Task: estimate the spin-polarised G0W0@r2SCAN result for tetragonal perovskite VPbO3 (start: r²SCAN).
Answer: r²SCAN-based G₀W₀ offset of the lowest unoccupied d level above the conduction band edge 0.00 eV

Task: estimate the r2SCAN result for Al2Pd5Mn in I4/mmm.
Answer: heat of formation -0.72 eV atom⁻¹

Q: What does PBEsol give for Bi2Eu3 in R-3c?
A: The ΘD (elastic) is 78.50 K.

Task: estimate the PET-OMat-S (machine-learned potential) result for BiLi2NaI6 in R3.
Answer: softest optical mode frequency at q = 0 (negative if unstable) 34.39 cm^-1

Task: estimate the r2SCAN result for MnLiRb2H6 in P-3m1.
Answer: energy separation between the spin-up and spin-down valence band maxima 1.35 eV and width of the fully spin-polarized energy window above the CBM 0.52 eV

Task: estimate the r2SCAN result for HfZnLa2O6 in R-3 (remark: without LO-TO splitting).
Answer: ω_max(Γ) 714 cm^-1

Q: What does r2SCAN+U give for usovite-type V2CuCaBa2F14?
A: The barium 5p occupation number per atom is 6.0, the occupied Ba 5p band center relative to the valence band maximum is -11.58 eV, the copper 3d occupation number per atom is 9.1, the occupied Cu 3d band center relative to the valence band maximum is -2.40 eV, the vanadium 3d occupation number per atom is 2.9 and the occupied V 3d band center relative to the valence band maximum is -2.41 eV.

Q: What does r2SCAN give for Ag8SiS6 in Pna21?
A: The heat of formation is -0.29 eV atom⁻¹.

Q: What does r2SCAN+rVV10 give for AlB5N5P in P-6m2?
A: The mean atomic volume is 12.3 Å3/atom.

Q: What does PBEsol+SOC give for Pt_Mg in cubic magnesium peroxide (6.25% Pt) (remark: doubtful: the cell's symmetry or starting geometry may have kept it from a lower structure)?
A: The total spin magnetic moment of the cell is 1.947 μ_B, the maximum local spin moment is 1.165 μ_B and the magnitude of the largest atomic orbital magnetic moment is 0.359 μ_B.

Q: What does r2SCAN give for Ni2Y3Si2 in Pbcm (no spin)?
A: The ρ is 5.51 g/cc and the DOS(EF) is 0.82 per eV per atom.

Task: estimate the PBEsol result for CsVOBrCl3 in P1.
Answer: softest optical mode frequency at q = 0 (negative if unstable) 39.81 cm^-1